DFT-PBEsol run on La4SnSe3 in I4/mmm, tetragonal, uniaxial strain ε = -1.5% along [110] finished: mean density of states in a window of roughly ±0.2 eV centred on EF = 0.442 states/eV per atom, strain energy Es = 1.358 meV/atom, uniaxial stress (+ tensile, − compressive) = -0.990 GPa
r2SCAN+D3(BJ) run on h-ditungsten trinitride, uniaxial strain ε = +3.6% along [0001] finished: mean density of states in a window of roughly ±0.2 eV centred on EF = 0.355 states/eV per atom, strain energy Es = 3.475 meV/atom, uniaxial stress (+ tensile, − compressive) = 2.386 GPa
DFT-PBEsol run on RuO2 (ruthenium dioxide) in P42/mnm, tetragonal finished: mean density of states in a window of roughly ±0.2 eV centred on EF = 0.590 states/eV per atom
DFT-r2SCAN run on Mn4FePtNi4 in P4mm, tetragonal, biaxially strained by +1.6% in the (001) plane finished: mean density of states in a window of roughly ±0.2 eV centred on EF = 0.587 states/eV per atom, spin polarization near EF = -53.68 %, largest local spin magnetic moment μ_spin = 3.743 μ_B
DFT-PBEsol run on Al4N2PAs in R3m, rhombohedral, biaxially strained by +1.2% in the (11-20) plane finished: mean density of states in a window of roughly ±0.2 eV centred on EF = 0.144 states/eV per atom, strain energy Es = 2.879 meV/atom, mean in-plane normal stress in the tension-positive convention = 2.508 GPa
PBEsol+SOC run on FeCoAl in P63/mmc, hexagonal finished: mean density of states in a window of roughly ±0.2 eV centred on EF = 0.858 states/eV per atom, largest local spin magnetic moment μ_spin = 2.293 μ_B, magnitude of the largest atomic orbital magnetic moment = 0.058 μ_B
WC run on Ni3N (nickel nitride) in P6322, hexagonal, biaxially strained by +1.2% in the (10-10) plane finished: mean density of states in a window of roughly ±0.2 eV centred on EF = 0.619 states/eV per atom
optB86b-vdW run on W2GaC in R3m, rhombohedral, biaxially strained by -1.2% in the (0001) plane finished: mean density of states in a window of roughly ±0.2 eV centred on EF = 0.597 states/eV per atom, mean Fermi speed = 3.923 10⁵ m/s
DFT-HSE06 run on Ru5Pt in P-6m2, hexagonal finished: mean density of states in a window of roughly ±0.2 eV centred on EF = 0.739 states/eV per atom
DFT-r2SCAN run on La2Ni3ZnSb4 in P-4m2 finished: mean density of states in a window of roughly ±0.2 eV centred on EF = 0.384 states/eV per atom
DFT-r2SCAN run on Ba2TcSe4 in I4/mmm, tetragonal finished: mean density of states in a window of roughly ±0.2 eV centred on EF = 0.576 states/eV per atom
TASK run on Ag4Al(100) surface in I4/m, tetragonal, 9.5 Å thick layer (remark: doubtful) finished: mean density of states in a window of roughly ±0.2 eV centred on EF = 0.288 states/eV per atom